- cubic Ag2CaMg (space group Fm-3m, no. 225): DFT (r2SCAN) resistivity ρ at 300 K 15.0 μΩ-cm
- orthorhombic Ac2Ge2O9Ti (space group I222, no. 23), start: r²SCAN: GW (G0W0@r²SCAN) calculated E_gap 3.80 eV
- tetragonal CuRuTi2 (space group P4mm, no. 99): DFT-PBE mean Fermi speed 2.757 10⁵ m/s
- CuAu2TaSe4 (space group P-42m): PBE, averaged at 300 K direction-averaged hole mass 0.56 m_e